At the r²SCAN level, TaSc3Li4S8 (R-3m) shows a unit cell volume (hexagonal axes) of 837.6 Å³, a number of formula units Z of 3 and a volume per atom of 17.45 Å³.
According to r²SCAN, BiAsO3 (P21/c) has a conventional cell volume (Z = 4) of 339.0 Å³.